{"compound": "CaBi2OsO8", "space_group": "P2/m", "method": "r2SCAN meta-GGA", "enthalpy of formation [eV atom⁻¹]": -1.5}
{"compound": "Ca3LaBi3", "space_group": "P2_13, no. 198", "method": "r2SCAN+rVV10", "enthalpy of formation [eV atom⁻¹]": -1.1}
{"compound": "MgNbPt2", "space_group": "P4/mmm, no. 123", "method": "HSE06 hybrid DFT", "remark": "doubtful: it includes the strain energy of another functional's geometry", "enthalpy of formation [eV atom⁻¹]": -0.9}
{"compound": "La3Ir2Cu3", "space_group": "Cmcm, no. 63", "method": "r2SCAN meta-GGA", "enthalpy of formation [eV atom⁻¹]": -0.4}
{"compound": "LiNbIrAl", "space_group": "P-42m, no. 111", "method": "SCAN", "remark": "doubtful: it includes the strain energy of another functional's geometry", "enthalpy of formation [eV atom⁻¹]": -0.7}
{"compound": "Hf3Ag5", "space_group": "P4/mmm, no. 123", "method": "r2SCAN meta-GGA", "enthalpy of formation [eV atom⁻¹]": 0.0}
{"compound": "Y3Ni7Si4", "space_group": "C2/m, no. 12", "method": "r2SCAN meta-GGA", "enthalpy of formation [eV atom⁻¹]": -0.7}
{"compound": "Hf2GeO2", "space_group": "P21/m", "method": "r2SCAN meta-GGA", "enthalpy of formation [eV atom⁻¹]": -2.5}
{"compound": "C24H32Br6N4Pb", "space_group": "P-1, no. 2", "method": "r2SCAN+rVV10", "enthalpy of formation [eV atom⁻¹]": -0.2}
{"compound": "Sc3PTe", "space_group": "P2_1/m, no. 11", "method": "r2SCAN meta-GGA", "enthalpy of formation [eV atom⁻¹]": -1.3}
{"compound": "Ti2H3Se", "space_group": "P-3m1, no. 164", "method": "r2SCAN meta-GGA", "enthalpy of formation [eV atom⁻¹]": -0.7}
{"compound": "YNi2Zn", "space_group": "P6_3/mmc, no. 194", "method": "r2SCAN meta-GGA", "enthalpy of formation [eV atom⁻¹]": -0.4}
{"compound": "LaMg2Ag2", "space_group": "I4/mmm, no. 139", "method": "r2SCAN meta-GGA", "enthalpy of formation [eV atom⁻¹]": -0.2}
{"compound": "ZnCo2SbO6", "space_group": "P1, no. 1", "method": "r2SCAN+U", "enthalpy of formation [eV atom⁻¹]": -1.4}
{"compound": "Pd6ZnAl3", "space_group": "P21/m", "method": "r2SCAN meta-GGA", "enthalpy of formation [eV atom⁻¹]": -0.7}
{"compound": "ZrTiCSb", "space_group": "P-3m1, no. 164", "method": "r2SCAN meta-GGA", "enthalpy of formation [eV atom⁻¹]": -0.8}
{"compound": "Pd5ZnAl5", "space_group": "P3m1", "method": "r2SCAN meta-GGA", "enthalpy of formation [eV atom⁻¹]": -0.8}
{"compound": "Al4P3Sb", "space_group": "P3m1", "method": "rMS-RPBEl", "enthalpy of formation [eV atom⁻¹]": -0.5}
{"compound": "CsAuH3", "space_group": "I4/mmm, no. 139", "method": "BLYP", "enthalpy of formation [eV atom⁻¹]": -0.2}
{"compound": "Sc6Al2O", "space_group": "Fm-3m, no. 225", "method": "GGA-PBEsol", "enthalpy of formation [eV atom⁻¹]": -1.0}
{"compound": "Ag2ZnGeS2Se2", "space_group": "Fmm2, no. 42", "method": "DFT-LDA", "enthalpy of formation [eV atom⁻¹]": -0.3}
{"compound": "Sn2Zn2SeTe3", "space_group": "P3m1", "method": "rev-vdW-DF2", "enthalpy of formation [eV atom⁻¹]": -0.2}
{"compound": "Ca2FeN2", "space_group": "C2/m, no. 12", "method": "r2SCAN meta-GGA", "enthalpy of formation [eV atom⁻¹]": -0.9}
{"compound": "Nb2CoAl3", "space_group": "Cmmm, no. 65", "method": "SOGGA11", "enthalpy of formation [eV atom⁻¹]": -0.3}